{"formula": "a-Sn19.1Zn6.8In6.4Ga5.3O62.5", "xc": "r²SCAN+rVV10", "remark": "a learned potential made the glass", "average Born dynamical charge of gallium [e]": 3.04, "average Born dynamical charge of indium [e]": 3.35, "average Born dynamical charge of oxygen [e]": -2.08, "average Born dynamical charge of tin [e]": 4.04, "average Born dynamical charge of zinc [e]": 2.19}
{"formula": "amorphous Zn63Al22W10Mg5 oxide", "xc": "r²SCAN+rVV10", "remark": "a learned potential made the glass", "average Born dynamical charge of aluminum [e]": 2.81, "average Born dynamical charge of magnesium [e]": 2.12, "average Born dynamical charge of oxygen [e]": -2.00, "average Born dynamical charge of tungsten [e]": 5.50, "average Born dynamical charge of zinc [e]": 2.13}